Calculated properties

Formula, Space group, Method, L* (CIELAB colour), a* coordinate in CIELAB color space, b*, Chroma in the CIE L*a*b* colour space
LaYAg2Bi4, P4mm, r²SCAN+rVV10, 77, 1, -1, 1
SnIn₄Ag₃Sr₂, P4̄m2, r2SCAN, 80, -1, 0.00, 1